Simulation summary

We ran r2SCAN+rVV10 on Cmcm ScSi(111) on Im-3m W(110), fit 2 and found that its work of separation is 3.81 J/m², its shortest distance across is 2.47 Å and its contact potential is -0.883 eV.

When Ca2Ge(001) [Pnma] on CdP2(100) [Pna21] is calculated with r2SCAN+rVV10, the work of separation is 1.12 J/m², the shortest distance across is 2.46 Å and the interface dipole is -1.24 eV.